Cr2GeC MAX phase
functional: r²SCAN
average volume per atom: 11.7 Å3/atom

α-Dy
functional: PBEsol
a-axis length: 3.540 Å
c-axis lattice parameter: 5.533 Å
observed: a = 3.59, c = 5.65 Å (hexagonal)